Simulation summary

Compound; Space group; Functional; r2SCAN Sommerfeld coefficient [mJ/(mol K²)]
HfTiN2; R-3m; r2SCAN with the coupling to phonons; 6.57
Ti6ON5; C2/m; r2SCAN with the coupling to phonons; 27.44
HfSn2; P6222; r2SCAN with the coupling to phonons; 3.65
Ti4NbCN4; I4/mmm; r2SCAN with the coupling to phonons; 18.04
PtGe2; Pnnm; r2SCAN with the coupling to phonons; 3.42
Ti4SiN3; P-3m1; r2SCAN with the coupling to phonons; 11.06
ScHf2Sn; Cmcm; r2SCAN with the coupling to phonons; 8.09